Computed values

crystal  symmetry  theory  r.m.s. velocity on the Fermi surface [10⁵ m/s]  ħω_p,a [eV]  plasma frequency for light polarized along b [eV]  unscreened plasma frequency along c [eV]
SrPdTl2  Cmcm  r²SCAN  6.02  4.88  3.94  4.48